Simulation summary

crystal  space group  method  result
nickel dioxide (NiO2)  P63mc, #186  r2SCAN+rVV10  cell volume (6 atoms) 57.78 Å³
ordered RbZn1.5Cd2.5PAs2  Fmm2, #42  SevenNet-0 (machine-learned potential)  cell volume 1649 Å³; number of atoms in the cell 64
lutetium phosphate (LuPO4)  I41/a, #88  PET-OMat-S (machine-learned potential)  cell volume 252.0 Å³; number of atoms in the cell 24
ordered Hg0.4Zn0.6S0.8Se0.2  Imm2, #44  Stillinger-Weber (force field)  cell volume (20 atoms) 447.8 Å³
FeCo2B4  Immm  DFT-PBEsol  cell volume 104.1 Å³; number of atoms in the cell 14
YCu3Ni4O12  Im-3, #204  r2SCAN+U  cell volume 370.8 Å³; number of atoms in the cell 40
YNi3Si  P4mm, #99  DFT-r2SCAN  cell volume 72.20 Å³; number of formula units Z 1
SrAu2Al2  P4/nmm  DFT-r2SCAN  cell volume 212.3 Å³; number of formula units Z 2
Sc4HfN4  R-3m, #166  DFT-r2SCAN  cell volume (hexagonal axes, 27 atoms) 349.1 Å³
PtCuAl2  P21  DFT-PBEsol  cell volume 111.1 Å³; number of atoms in the cell 8
Ga2TeSe  Ima2, #46  DFT-HSE06  cell volume 416.4 Å³; number of formula units Z 4
rock-salt calcium selenide  Fm-3m, #225  DFT-PBEsol  cell volume (8 atoms) 202.9 Å³; volume per atom 25.36 Å³
CuAlTeS  Cc, #9  DFT-r2SCAN  cell volume (16 atoms) 359.4 Å³
TaWN2  Pmm2, #25  WC  cell volume 41.75 Å³; number of atoms in the cell 4
Ca4MgTe4S  Immm  DFT-r2SCAN  cell volume 592.2 Å³; number of formula units Z 2
samarium oxide (Sm2O3)  C2/m, #12  MS2  cell volume 441.6 Å³; number of formula units Z 6; volume per atom 14.72 Å³